DFT-r2SCAN run on Ag4Br3Cl (P-43m, cubic) finished: unit cell volume = 236.1 Å³, number of formula units Z = 1
PET-OMat-S (machine-learned potential) run on BaMoSe3 (Pm-3m) finished: unit cell volume = 129.8 Å³, number of formula units Z = 1
DFT-r2SCAN run on MoO3 (Ama2, orthorhombic) finished: unit cell volume (16 atoms) = 253.6 Å³
MACE-MPA-0 (machine-learned potential) run on Pd2Cl5F3 (Cm, monoclinic) finished: unit cell volume (20 atoms) = 402.1 Å³, volume per atom = 20.10 Å³